First-principles data

We ran GW (G0W0 from PBEsol) on Rb2PdF2I2 (Pmm2) and found that its calculated min. direct gap is 2.905 eV.

We ran HSE06 on ordered Hg<sub>0.25</sub>Mg<sub>0.5</sub>Zn<sub>0.25</sub>Te (No. 25) and found that its calculated min. direct gap is 1.798 eV.